Simulation summary

rVV10 run on Te4As3PI4 (P3m1, trigonal) finished: cell volume V = 388.3 Å³, number of atoms in the cell = 12
MS-PBEl run on Al5MoTi2 (Pmmm, orthorhombic) finished: cell volume V (Z = 1) = 125.9 Å³, volume per atom = 15.74 Å³